DFT results

crystal	symmetry	system	functional	mean U by linear response in r2SCAN [eV]	mean V to the ligands by linear response in r2SCAN [eV]
Co3O2F4	P21/c	element: Co	r2SCAN+U+V	6.58	1.00